Ni (Fm-3m) was studied in r²SCAN+rVV10, where its volume of the unit cell (4 atoms) equals 41.71 Å³.

Within r²SCAN+rVV10, Y2Te2S (P-4m2) is found to have a volume of the unit cell of 139.9 Å³ and a number of atoms in the cell of 5.

Within GGA-PBEsol, CSi₅ (P3m1) is found to have a volume of the unit cell of 99.35 Å³ and a number of atoms in the cell of 6.

Within r²SCAN, Ba₂NiWO₆ (Fm-3m) is found to have a volume of the unit cell of 525.6 Å³ and a number of atoms in the cell of 40.

Within rev-vdW-DF2, Sb₂Se₃ (P-3m1) is found to have a volume of the unit cell of 143.1 Å³ and a number of atoms in the cell of 5.

Within PET-MAD-S 1.6 (machine-learned potential), SrLaAg₂P₂ (P-3m1) is found to have a volume of the unit cell of 138.1 Å³ and a number of formula units Z of 1.

Zr₂PdPt₃Al₂ (P3m1) was studied in r²SCAN+SOC, where its volume of the unit cell (Z = 1) equals 136.8 Å³ and its volume per atom equals 17.10 Å³.

Within GGA-PBEsol, Mg₄TeSe₃ (P-43m) is found to have a volume of the unit cell of 222.9 Å³, a number of formula units Z of 1 and a volume per atom of 27.87 Å³.